Crystal & Symmetry & Method & Density (RPA) [g/cm^3] \\
\hline
Co4Al5Si & C2/m & derived from the RPA on the volume (on r2SCAN's orbitals) & 4.91 \\